First-principles data

| formula | symmetry | functional | remark | result |
|---|---|---|---|---|
| TiCoSi | Pnma | DFT-r2SCAN | - | volume 12.9 Å³ per atom |
| La₂Au₄Ge₃Bi | P4̄m2 | DFT-r2SCAN | - | mean Bader basin volume (La) 23.2 Å³; mean Bader basin volume (Au) 24.4 Å³; mean Bader basin volume (Ge) 18.9 Å³; mean Bader basin volume (Bi) 26.0 Å³ |
| GeAsSe(001) (Pnna) covered by ZnAs(100) (Pbca) | - | r2SCAN+rVV10 | - | work of separation 0.29 J/m²; shortest distance across 3.16 Å; interface dipole 0.10 eV |
| K2BrI | P4/mmm | vdW-DF3-opt2 | - | calculated smallest direct gap 3.947 eV |
| NiScF₅ | C2/c | r2SCAN+U | - | volume 12.8 Å³ per atom |
| Sc₄SiTe | C2/c | DFT-r2SCAN | - | resistivity times mean free path along worst axis 79.9 ×10⁻¹⁶ Ω m² |
| LiAsTeO6 | P-31c | DFT-r2SCAN | - | volume 11.2 Å³ per atom |
| LaZnGa4 | Cmcm | DFT-r2SCAN | - | plasma frequency 5.15 eV; rms Fermi velocity 7.38 ×10⁵ m/s; resistivity times mean free path 14.8 ×10⁻¹⁶ Ω m²; lowest plasma frequency 4.87 eV; highest plasma frequency 5.30 eV; resistivity times mean free path along best axis 14.1 ×10⁻¹⁶ Ω m² |
| Tl₂MgSnSe₄ | I4̄2m | DFT-r2SCAN | - | r2SCAN gap without the coupling 0.92 eV |
| a-Ta₀.₃₃W₀.₃₁Ba₀.₁₉Ti₀.₁₇O₂.₂₉ | - | r2SCAN+rVV10 | a learned potential made the glass | density 5.98 g/cm³ |
| CaTaNb₂O₈ | Cmmm | DFT-r2SCAN | - | electrons per atom (filled shells, Ta 5d) 2.3; band centre from the Fermi level (filled shells, Ta 5d) -6.80 eV; electrons per atom (filled shells, Nb 4d) 2.6; band centre from the Fermi level (filled shells, Nb 4d) -5.89 eV; electrons per atom (filled shells, O 2p) 4.9; band centre from the Fermi level (filled shells, O 2p) -5.30 eV |
| C16H14N4S2 | Pc | r2SCAN+rVV10 | - | nearest neighbours (C–H) 1.08 Å; nearest neighbours (C–N) 1.33 Å; nearest neighbours (C–C) 1.38 Å; nearest neighbours (C–S) 1.76 Å |